CaCoF6 in R-3
functional: r2SCAN+U+rVV10
r2SCAN+U BTE 4ph share of heat-carrying phonon scattering at room temperature: 27.1 %
mean free path at which the normalized cumulative κph reaches 0.5 at room temperature in r²SCAN+U BTE calculations: 8.3 nm

WFeCo2 in P4/mmm
functional: r²SCAN
dip position in the reflection spectrum: 440 nm
dip reflectivity R_dip: 61 %

AgPaSe3 in C2/m
functional: r2SCAN+rVV10
me* (11° from [100]): 7.7 m_0
electron mass 11° off the ab-plane normal: 8.7 m_0
electron mass parallel to the b-axis: 12 m_0

C6H10Cu4I4N8S2 in P-1
functional: r2SCAN+rVV10
χ (monolayer): 2.72 eV
layer thickness d (between outermost atomic centres): 6.67 angstrom
layer-to-layer distance in the crystal: 6.99 angstrom
d_min (interlayer, atom to atom): 2.50 angstrom